First-principles data

ScTiRuO6 (#163) | r2SCAN shifted to the HSE06 gap | ordinary index n_o at 589 nm (E ⊥ c): 2.82 | index of refraction for c-polarized light (589 nm): 2.57
MgPd6Si4 (#187) | DFT (r2SCAN) | R at λ = 450 nm: 51 % | R at λ = 550 nm: 47 % | R at λ = 633 nm: 50 % | R at λ = 650 nm: 52 %
Mo2Ag2CoAl3 (#99) | HISS | computed E_g: 0.0 eV
Y8PtCu2 (C2/m) | DFT (r2SCAN) | logarithmic volume derivative of the magnetic moment: 2.40 | incompressibility K: 54.6 GPa
Ag2FeO4 (Fddd) | r2SCAN+U | total magnetic moment per atom: 0.6 μB per atom
C9H10ClNO (#2) | r2SCAN+rVV10 | K/μ: 2.47 | longitudinal acoustic velocity: 3.45 km/s | shear wave velocity: 1.77 km/s | mean acoustic wave velocity: 1.98 km/s | Debye temperature: 280 K | theoretical minimum κ_L: 0.87 W/m-K
Y2IrIn (#123), zinc-on-indium substitution, 1 in every 8 substituted | PET-MAD-S 1.6 (machine-learned potential) | substitution energy: 0.6 eV
HfB12 (Fm-3m) | DFT (r2SCAN) | average interband contribution to Im(ε) in the 800–2500 nm range: 8.4
InGa2P2Sb (Imm2) | DD-PBE0 | computed E_g: 0.5 eV
HfF4 (#141) | r2SCAN shifted to the HSE06 gap | photon energy at which the direct absorption coefficient reaches 1 μm⁻¹: 9.29 eV | computed absorption onset relative to the band gap: 0.23 eV | photon energy at which the direct absorption coefficient reaches 10 μm⁻¹: 9.87 eV | direct absorption coefficient at 589 nm: 0.00 per μm | ideal PCE at 0.5 μm absorber thickness (direct transitions only): 0.0 %
Al2B4N3P3 (#21), uniaxial [100] strain of +3%, laterally clamped | MN12-SX | computed E_g: 1.1 eV
YCd2SbO6 (#146) | DFT (r2SCAN) | r2SCAN E_g w/o SOC: 2.51 eV
antiperovskite Mn3SnN, dilute Sc impurity | DFT (r2SCAN) (remark: it replaces Mn; with a chemical potential of -0.13 eV for the replaced atom) | ΔH_sol (elemental solute reference): -1.60 eV
CaLaY2Bi4 (P2/m) | r2SCAN+rVV10 | elastic constant C11: 78.5 GPa | elastic constant C12: 31.2 GPa | elastic constant C13: 43.0 GPa | elastic constant C22: 78.5 GPa | elastic constant C23: 44.2 GPa | elastic constant C33: 68.1 GPa
HfFe6Al6 (001) (#71) | DFT (r2SCAN) | γ_surf: 2.1 J/m²
SrSnV2O8 (#15) | DFT (r2SCAN) | electron Fröhlich coupling constant: 5.23 | E_b (electron polaron): 310 meV | hole–LO-phonon Fröhlich coupling α_h: 6.07 | mean polar LO phonon energy: 55 meV
C5H3ClCuN2O2 (#57) | r2SCAN+rVV10 | electron effective mass: 4.90 m_e
GaOF (#14) | DFT (r2SCAN) | m*_DOS (electrons): 0.35 m_e | N_C (300 K): 5.3e+18 cm^-3 | ΔE to next CB: 3.66 eV | effective hole mass: 6.1 m_e | hole DOS effective mass: 11 m_e | effective density of states in the valence band at room temperature: 8.9e+20 cm^-3
CsRbAgCl3 (P21/m) | r2SCAN+rVV10 shifted to the HSE06 gap | RI (long-wavelength limit): 1.62 | ε_inf: 2.62 | refractive index at 589 nm: 1.64 | long-wavelength refractive-index anisotropy: 0.016 | optical anisotropy Δn (589 nm): 0.019 | constringence: 38
PtSe (#84) | SCAN (remark: doubtful: it includes the strain energy of another functional's geometry) | enthalpy of formation: -0.4 eV per atom
As2Te5 (C2/m) | r2SCAN with spin–orbit coupling (remark: The undoped crystal's own electrons and holes change the coefficient by 10 μV/K or more up to 10²⁰ per cm³ at 300 K, up to 10²⁰ at 600 K and up to 10²¹ at 900 K, and the second set's often at heavier doping and lower temperature too. Those values, of which some even have their sign reversed, hang on the overlap, and on giving electrons and holes the same relaxation time. r2SCAN can close a real gap. HSE06 gives these bands no gap) | thermopower S (undoped, T = 300 K): 14 uV/K | thermopower S (undoped, T = 600 K): -3 uV/K | thermopower S (undoped, T = 900 K): -27 uV/K
BaBiO2F (#11) | DFT (r2SCAN) | elastic constant C44: 21.0 GPa | elastic constant C55: 10.0 GPa | elastic constant C66: 16.4 GPa | elastic constant C15: -4.9 GPa | elastic constant C25: -4.2 GPa | elastic constant C35: -12.1 GPa
In7SnV8O28 (#5) | r2SCAN+U (remark: the magnetic order is undecided) | total magnetic moment per atom: 0.0 μB per atom
Ba3Ag2S4 (#12) | hybrid DFT (HSE06) | computed smallest direct gap: 2.69 eV | computed band gap with SOC: 2.68 eV
C15H13AgN8O3 (#2) | r2SCAN+rVV10 | mean Bader basin volume V_Bader of Ag: 21.2 Å3 | mean Bader basin volume V_Bader of C: 10.4 Å3 | mean Bader basin volume V_Bader of O: 15.9 Å3 | mean Bader basin volume V_Bader of N: 12.3 Å3 | mean Bader basin volume V_Bader of H: 6.0 Å3
La2YRhO6 (#14), rhodium on the yttrium site | DD-RSH-CAM | (-/0) level relative to the valence band maximum: 2.64 eV | (-/0) level's depth below the conduction band minimum: 2.30 eV | (2-/-) level relative to the valence band maximum: 3.07 eV | (2-/-) level's depth below the conduction band minimum: 1.88 eV
YNiZn11 (#2), neutral nickel on the zinc site (next to 10 Zn), supercell of 26 atoms | DFT-PBEsol | N(E) within ~0.4 eV of E_F: 0.407 states/eV per atom
I-42d CuAlSe2(110) with an I-42d MgGeP2(110) overlayer, coincidence cell 3 | r2SCAN+rVV10 with dielectric-dependent hybrid r2SCAN band edges (remark: this method missed its lab check) | valence band lineup (MgGeP2 measured from CuAlSe2): -0.15 eV | conduction band lineup (MgGeP2 measured from CuAlSe2): -0.44 eV
NbGa2Al (#139) | DFT (r2SCAN) | number of 3p electrons per aluminum atom in filled states: 1.8 | band center ε_3p − E_F of occupied Al states: -4.73 eV
AgPtIO6 (#163) | hybrid DFT (HSE06) | computed smallest direct gap: 2.16 eV | computed band gap with SOC: 2.10 eV | computed E_g^dir (with SOC): 2.10 eV
AgTaO3 (100) (#127), 11.0 Å slab | hybrid DFT (HSE06) | mean nearest-neighbor separation: 2.005 angstrom | film thickness (nucleus to nucleus): 10.45 angstrom | closest atom–atom distance: 1.821 angstrom
CoFeNb glass (atomic ratio Co:Fe:Nb = 59:30:11) | DFT (r2SCAN) (remark: a learned potential made the glass) | harmonic vibrational heat capacity per unit mass at 500 K: 0.392 J/(g K) | harmonic vibrational heat capacity per unit mass at 600 K: 0.396 J/(g K)